Simulation summary

Formula, Space group, System, Method, Result
BaSrAgBi, F-43m, at 6 GPa, PET-OMat-S (machine-learned potential), lowest q = 0 optical phonon frequency ν_opt (minus sign if imaginary) 68.54 1/cm
SnHf2N MAX phase, -, Ga as a dilute alloying solute, r2SCAN, dilute heat of solution of Ga -0.60 eV; solution enthalpy ΔH_sol of Ga at the solid solubility limit 0.24 eV; change in supercell volume due to one Ga atom -5.5 Å^3